| Crystal | Symmetry | Case | Method | Median mean free path of heat-carrying phonons [nm] | Median group velocity v$_g$ of the heat carriers [km/s] | Median τ$_{ph}$ (heat carriers) [ps] |
|---|---|---|---|---|---|---|
| RbBe2P3O10 | C2/c | at 300 K | r2SCAN meta-GGA | 5.6 | 2.3 | 2.6 |
| post-perovskite RuCaO$_3$ | - | at T = 600 K | r2SCAN meta-GGA | 10 | 3.6 | 2.7 |